Calculated properties

With DFT-r2SCAN, we obtain for the (110) surface of VPdAu [Imm2] an electron work function of 4.46 eV. Calculations on a (0001)-oriented surface of ZrNiAl-type LaPtSn (terminated by Pt2Sn3 over La3Pt) with DFT-r2SCAN yield an electron work function of 4.69 eV. With DFT-r2SCAN, we obtain for the (151) surface of Er5Ni3Al3Ge4 [Pmmn] (no spin) an electron work function of 3.91 eV. Calculations on the (101) surface of Mn3Co4Al [I4/mmm] (ending in half a plane of Co over Mn, Co and Mn) with DFT-r2SCAN yield an electron work function of 4.11 eV. With DFT-r2SCAN, we obtain for a (10-11)-oriented surface of Mg2Ni3P [R-3m, no. 166] (terminated by Mg over Ni) an electron work function of 3.92 eV. With DFT-r2SCAN, we obtain for a (10-10)-oriented surface of Co3Sn2Ge [P6/mmm, no. 191] an electron work function of 4.54 eV. Calculations on the (001) surface of Cu3Sn [Cmcm] with DFT-r2SCAN yield an electron work function of 4.66 eV. With DFT-r2SCAN, we obtain for the (10-17) surface of CaScO2 [R-3m] an electron work function of 2.78 eV. With DFT-r2SCAN, we obtain for a (100)-oriented surface of Ba7In3O2 [Cmmm, no. 65] an electron work function of 2.36 eV. Calculations on a (021)-oriented surface of V2Al5Ge5 [Cmcm, no. 63] (terminated by a half-occupied layer of Ge over Al and Al) with DFT-r2SCAN yield an electron work function of 4.40 eV. With r2SCAN+rVV10, we obtain for a (001)-oriented surface of Cs2ThRu4Si2P2 [I4/mmm, no. 139] an electron work function of 2.30 eV. With DFT-r2SCAN, we obtain for the (110) surface of Ta5Mo4Co [P4/mmm] (6.8 Å film) an electron work function of 4.76 eV. Calculations on a (11-20)-oriented surface of Nb3Te4 [P6_3/m, no. 176] (terminated by Nb over Te (out of NbTe2), 2 Te (out of NbTe2), Nb and Nb) with r2SCAN+rVV10 yield an electron work function of 3.98 eV. With DFT-r2SCAN, we obtain for a (0001)-oriented surface of GaAl2C [P6_3/mmc, no. 194] (terminated by Ga over Al) an electron work function of 4.77 eV. With DFT-r2SCAN, we obtain for a (001)-oriented surface of Y2Rh2In3 [C2/m, no. 12] (terminated by Y over Rh) an electron work function of 3.21 eV. With SCAN+rVV10, we obtain for Cl substituting for Se (next to 2 Mo and 1 Sn) in a sheet of SnMoSe4 (1 in 24) (remark: doubtful) an electron work function of 5.57 eV.